r2SCAN gives IrRh$_{2}$Co [Pmmm, no. 47] a field gradient Vzz (Co) of 2.60 ×10²¹ V/m², a quadrupole coupling size (Co) of 26.4 MHz, a highest NQR line (Co) of 5.53 MHz, a field gradient Vzz (Rh) of -1.58 ×10²¹ V/m² and a field gradient's asymmetry (Rh) of 0.16.
r2SCAN gives TiCrN [P4/nmm, no. 129] a field gradient Vzz (Cr) of -2.83 ×10²¹ V/m², a field gradient's asymmetry (Cr) of 0.00, a quadrupole coupling size (Cr) of 10.3 MHz, a highest NQR line (Cr) of 5.13 MHz, a field gradient Vzz (Ti) of 0.65 ×10²¹ V/m² and a field gradient's asymmetry (Ti) of 0.00.
r²SCAN+rVV10 gives SnCs$_{2}$Br$_{5}$Cl [I4mm, no. 107] a field gradient Vzz (Cs) of 0.79 ×10²¹ V/m², a field gradient's asymmetry (Cs) of 0.03, a quadrupole coupling size (Cs) of 0.065 MHz, a highest NQR line (Cs) of 0.014 MHz, a field gradient Vzz (Sn) of 0.25 ×10²¹ V/m² and a field gradient's asymmetry (Sn) of 0.00.
r2SCAN predicts that TiRuRhPt [Pmmm] has a field gradient Vzz (Rh) of -2.62 ×10²¹ V/m² and a field gradient's asymmetry (Rh) of 0.64.
r2SCAN predicts that ZnAu$_{4}$Pd$_{3}$ [C2/m, no. 12] has a field gradient Vzz (Zn) of 2.14 ×10²¹ V/m², a field gradient's asymmetry (Zn) of 0.62, a quadrupole coupling size (Zn) of 6.30 MHz and a highest NQR line (Zn) of 1.77 MHz.
r2SCAN gives AlCaSr [C2/m, no. 12] a field gradient Vzz (Sr) of 3.41 ×10²¹ V/m², a field gradient's asymmetry (Sr) of 0.87, a quadrupole coupling size (Sr) of 25.1 MHz, a highest NQR line (Sr) of 3.91 MHz, a field gradient Vzz (Ca) of 2.64 ×10²¹ V/m² and a field gradient's asymmetry (Ca) of 0.62.
r²SCAN+rVV10 gives BiTl$_{2}$KBr$_{6}$ [R3, no. 146] a field gradient Vzz (K) of 1.15 ×10²¹ V/m², a field gradient's asymmetry (K) of 0.00, a quadrupole coupling size (K) of 1.68 MHz, a highest NQR line (K) of 0.838 MHz, a field gradient Vzz (Bi) of 0.42 ×10²¹ V/m² and a field gradient's asymmetry (Bi) of 0.00.
r2SCAN gives LiAgPb2F6 [R-3] a field gradient Vzz (Li) of 0.066 ×10²¹ V/m², a field gradient's asymmetry (Li) of 0.00, a quadrupole coupling size (Li) of 0.064 MHz, a highest NQR line (Li) of 0.032 MHz, a field gradient Vzz (Ag) of 11.3 ×10²¹ V/m² and a field gradient's asymmetry (Ag) of 0.00.